First-principles data

* LuYCr2O8 (space group I-4m2): r2SCAN+U calculated energy gap E_g of the lithium-filled host 1.81 eV
* CuMnF6 (space group P-1), element: Li: DFT (r2SCAN) calculated energy gap E_g of the lithium-filled host 0.62 eV
* GeVO4 (space group I41md), element: Li: r2SCAN+U calculated energy gap E_g of the lithium-filled host 1.81 eV